DFT results

| crystal | space group | case | functional | remark | result |
|---|---|---|---|---|---|
| MgMo2O4 | Cm | - | r²SCAN+U | - | electron DOS mass m<sub>de</sub> 1.8 m_e; N<sub>C</sub> (300 K) 6.3e+19 cm^-3; energy offset of the next same-spin conduction band 0.36 eV; effective mass (holes) 3.8 m_e; m<sub>h</sub>* (DOS) 2.6 m_e; effective density of states at the valence band edge at 300 K 1e+20 cm^-3 |
| SnPtS3Te | P3m1 | - | PET-OMAD-S (machine-learned potential) | doubtful: it includes the strain energy of another functional's geometry | formation energy -0.29 eV/atom |
| NiPd<sub>2</sub>Sn<sub>4</sub> | R-3m | - | DFT-r2SCAN | - | bulk elastic modulus 106 GPa |
| Sc<sub>3</sub>Al<sub>5</sub>O<sub>12</sub> | Ia-3d | - | DFT-r2SCAN | - | average volume per atom 9.9 A^3/atom |
| Ba<sub>2</sub>OsO<sub>6</sub> | Fm-3m | - | DFT-HSE06 | - | calculated bandgap energy 2.24 eV |
| P21/c MoO2(10-1) on I-42m Cu2CdSnTe4(101) | - | - | r²SCAN+rVV10 | - | shortest interatomic distance across the interface 1.91 Å; potential step due to the interface dipole 0.08 eV |
| Y2MgF8 | C2/m | - | DFT-r2SCAN | - | electron Fröhlich parameter α<sub>e</sub> 4.10; electron polaron binding energy 239 meV; polaronic electron mass 1.7 m_e; mean longitudinal optical phonon energy 55 meV |
| TiTaRh<sub>2</sub> | P4/mmm | - | DFT-r2SCAN | - | plasma energy ħω_p 5.48 eV; Fermi-surface rms average of v<sub>F</sub> 4.67 ×10⁵ m/s; ρ<sub>0λ</sub> product 8.49 ×10⁻¹⁶ Ω m²; smallest intraband plasma frequency 4.93 eV; maximum plasma energy ħω_p 6.44 eV; electrical resistivity times electron mean free path (ρ·λ) for transport along the best axis 6.34 ×10⁻¹⁶ Ω m² |
| RbUO<sub>3</sub>Cl | P2<sub>1</sub>/m | +2% uniaxial strain parallel to [100] | PBEsol+SOC | - | calculated bandgap energy 1.37 eV |
| Zr<sub>3</sub>CoNiAuAl<sub>3</sub> | P-6 | - | DFT-r2SCAN | - | bulk elastic modulus 141 GPa |
| Cr2AgCu | P4/mmm | - | PET-OMat-S (machine-learned potential) | - | bulk elastic modulus 174 GPa |
| Sr2MnRh3As4 | P-4m2 | - | DFT-r2SCAN | - | formation energy -0.82 eV/atom |
| Mo2WPt6CuNi2 | Cmmm | - | DFT-r2SCAN | - | crystallographic density D<sub>x</sub> 16.88 g/cm^3; average nearest-neighbor distance 2.666 Å; a-axis length 3.871 Å; length of lattice vector b 11.62 Å; c 7.556 Å; mean Cu–neighbor distance (12 nearest neighbors) 2.697 Å |
| AgCu<sub>2</sub>SbS<sub>4</sub> | I-42m | - | HSE06 with spin–orbit coupling | - | intrinsic carrier density at 600 K 1.6e+16 cm^-3; intrinsic carrier density at 900 K 4.5e+17 cm^-3 |
| ScZrMnNi<sub>3</sub> | R3m | - | r²SCAN with spin–orbit coupling | - | scandium orbital moment m<sub>orb</sub> for S ∥ c -0.005 μ_B; nickel orbital moment m<sub>orb</sub> for S ∥ c 0.019 μ_B |
| KN<sub>2</sub>SO<sub>2</sub>F<sub>5</sub> | P2<sub>1</sub>/m | - | r²SCAN+rVV10 | - | per-atom electron population of the occupied K(3p) states 6.0; occupied K 3p band center relative to the valence band maximum -11.16 eV; per-atom electron population of the occupied N(2p) states 2.7; occupied N 2p band center relative to the valence band maximum -4.20 eV; per-atom electron population of the occupied S(3p) states 1.3; occupied S 3p band center relative to the valence band maximum -9.77 eV |